First-principles data

V2RuB2 (P4/mbm)
functional: DFT (r2SCAN)
unscreened plasma energy of free electrons: 3.99 eV
sunlight absorbed by an opaque piece: 40 %
daylight through a 10 nm film: 17 %
width of hyperbolic range: 0.00 eV
mean interband ε2 from 800 to 2500 nm: 47

cubic RbNiF3 (Pm-3m), (210) surface, ending in half a plane of RbF over NiF2
functional: r2SCAN+U
moment within spheres of topmost atoms (Ni): 1.65 μB